{"compound": "Fm-3m DyH2(110) on P63mc GaN(11-20), fit 3", "method": "r2SCAN+rVV10", "remark": "this method failed a lab check: work of separation", "work of separation [J m⁻²]": 1.59}
{"compound": "film of cubic SrTl (110) on orthorhombic Rh₂O₃ (001)", "method": "r2SCAN+rVV10", "remark": "this method failed a lab check: work of separation", "work of separation [J m⁻²]": 2.92}
{"compound": "film of cubic SrZrO₃ (110) on tetragonal InGaP₂ (100) [zincblende (110)]", "method": "r2SCAN+rVV10", "work of separation [J m⁻²]": 1.42, "shortest interatomic distance across the interface [Å]": 1.89, "interfacial dipole energy [eV]": -1.18}
{"compound": "film of hexagonal ScB₂ (101̄1) on rock-salt TbAs (100)", "method": "r2SCAN+rVV10", "work of separation [J m⁻²]": 1.61, "shortest interatomic distance across the interface [Å]": 2.17, "ΔΦ (ScB₂ relative to TbAs) [eV]": -0.210}
{"compound": "film of antifluorite Mg₂Si (111) on cubic Rb₂PtCl₆ (111)", "method": "r2SCAN+rVV10", "work of separation [J m⁻²]": 0.627, "shortest interatomic distance across the interface [Å]": 2.32}
{"compound": "Ti (0001)/CdF₂ (110) (fluorite structure) interface", "method": "r2SCAN+rVV10", "remark": "this method failed its lab check", "work of separation [J m⁻²]": 3.56, "work of adhesion (capped at twice the metal surface energy) [J m⁻²]": 3.56, "wetting angle θ [degrees]": 61}
{"compound": "P6/mmm TaB2(10-11) on R3m GeTe(11-20)", "method": "r2SCAN+rVV10", "remark": "this method failed a lab check: work of separation", "work of separation [J m⁻²]": 1.21}
{"compound": "Sb(0001) on NaCl(110) (rock salt structure)", "method": "r2SCAN+rVV10", "remark": "this method failed a lab check: a work of adhesion's change between two substrates", "work of separation [J m⁻²]": 0.26, "work of adhesion (capped at twice the metal surface energy) [J m⁻²]": 0.26, "wetting angle θ [degrees]": 98}
{"compound": "film of spinel Co₃O₄ (110) on rhombohedral LiCoO₂ (101̄4), fit 2", "method": "r2SCAN+rVV10", "work of separation [J m⁻²]": 1.55, "shortest interatomic distance across the interface [Å]": 1.85, "interfacial dipole energy [eV]": 0.832}
{"compound": "Fm-3m Ir2P(110) on Pm-3m RbCaF3(110), fit 2", "method": "r2SCAN+rVV10", "remark": "this method failed a lab check: work of separation", "work of separation [J m⁻²]": 0.605}
{"compound": "film of hexagonal PtSb (101̄0) on rhombohedral YOF (0001)", "method": "r2SCAN+rVV10", "remark": "this method failed a lab check: work of separation", "work of separation [J m⁻²]": 0.30}
{"compound": "Fd-3m Si(100) on Pnma ThS2(100)", "method": "r2SCAN+rVV10", "work of separation [J m⁻²]": 1.12, "shortest interatomic distance across the interface [Å]": 2.19}
{"compound": "film of cubic PtSn₂ (111) on fcc Ag (111)", "method": "r2SCAN+rVV10", "work of separation [J m⁻²]": 1.50, "shortest interatomic distance across the interface [Å]": 2.68, "ΔΦ (PtSn₂ relative to Ag) [eV]": -0.220}
{"compound": "film of orthorhombic Sb₂S₃ (100) on cubic AlP (110)", "method": "r2SCAN+rVV10", "work of separation [J m⁻²]": 0.464, "shortest interatomic distance across the interface [Å]": 2.38, "interfacial dipole energy [eV]": -0.724}
{"compound": "Im-3m Na(110) on I4/mcm W5Si3(101), fit 3", "method": "r2SCAN+rVV10", "work of separation [J m⁻²]": 1.48, "shortest interatomic distance across the interface [Å]": 2.93, "ΔΦ (Na relative to W₅Si₃) [eV]": -1.90}
{"compound": "film of rhombohedral Sb₂Te₃ (0001) on tetragonal SrO₂ (001)", "method": "r2SCAN+rVV10", "work of separation [J m⁻²]": 0.353, "shortest interatomic distance across the interface [Å]": 3.31, "interfacial dipole energy [eV]": 0.278}
{"compound": "film of hexagonal TiB₂ (101̄2) on cubic TiC (100)", "method": "r2SCAN+rVV10", "work of separation [J m⁻²]": 4.28, "shortest interatomic distance across the interface [Å]": 1.62, "ΔΦ (TiB₂ relative to TiC) [eV]": -1.15}
{"compound": "film of rhombohedral Bi₂Te₃ (0001) on tetragonal Bi₂O₂Te (103)", "method": "r2SCAN+rVV10", "work of separation [J m⁻²]": 0.377, "shortest interatomic distance across the interface [Å]": 3.28, "interfacial dipole energy [eV]": 0.0824}
{"compound": "Pb (111)/CaF₂ (111) (fluorite structure) interface", "method": "r2SCAN+rVV10", "remark": "this method failed a lab check: a work of adhesion's change between two substrates", "work of separation [J m⁻²]": 0.28, "work of adhesion (capped at twice the metal surface energy) [J m⁻²]": 0.28, "wetting angle θ [degrees]": 113}
{"compound": "film of zircon-type TaBO₄ (100) on tetragonal InGaP₂ (100) [zincblende (110)]", "method": "r2SCAN+rVV10", "work of separation [J m⁻²]": 1.41, "shortest interatomic distance across the interface [Å]": 2.12, "interfacial dipole energy [eV]": 0.234}
{"compound": "film of orthorhombic TiSi (210) on trigonal PtSe₂ (0001), fit 2", "method": "r2SCAN+rVV10", "work of separation [J m⁻²]": 0.796, "shortest interatomic distance across the interface [Å]": 2.44, "ΔΦ (TiSi relative to PtSe₂) [eV]": -0.461}
{"compound": "film of tetragonal SrCu₂O₂ (101) on tetragonal CuBSe₂ (101)", "method": "r2SCAN+rVV10", "work of separation [J m⁻²]": 1.47, "shortest interatomic distance across the interface [Å]": 1.32, "interfacial dipole energy [eV]": -1.87}
{"compound": "film of orthorhombic PdGe (111) on orthorhombic TiSi (001)", "method": "r2SCAN+rVV10", "work of separation [J m⁻²]": 2.85, "shortest interatomic distance across the interface [Å]": 2.35, "ΔΦ (PdGe relative to TiSi) [eV]": 0.521}
{"compound": "film of tetragonal LaOF (101) on trigonal La₂O₂Se (0001)", "method": "r2SCAN+rVV10", "work of separation [J m⁻²]": 1.78, "shortest interatomic distance across the interface [Å]": 2.33, "interfacial dipole energy [eV]": 0.246}